r2SCAN meta-GGA predicts that La3Ag6In5 (Immm) has a CIELAB lightness of 80, a CIELAB a* of -2, a CIELAB b* (+ yellow, − blue) of 5 and a CIELAB chroma of 5.
r2SCAN + SOC gives Cs2ThSnTe4 (P2/m) a VB spin splitting of 0.00 meV, a valence-band spin-splitting strength αv of 0.00 eV Å, a spin-splitting energy ΔE (CB) of 0.00 meV and a spin-splitting parameter α of the conduction band of 0.00 eV Å.
r2SCAN meta-GGA gives ordered SrZn2In0.5Al1.5 (P-4m2) a formation energy of -0.30 eV/atom.
r2SCAN+U predicts that Na2AgCr2O8 (P2_1/c) has a magnetization M of 0.00 μB/atom.